{"compound": "murdochite-type Mg6MnO8", "method": "r2SCAN+U", "Curie–Weiss temperature [K]": -13}
{"compound": "orthorhombic lutetium bismuth oxide LuBiO3", "space_group": "Pnma, no. 62", "method": "r2SCAN", "remark": "without LO-TO splitting", "ω_max(Γ) [cm-1]": 576}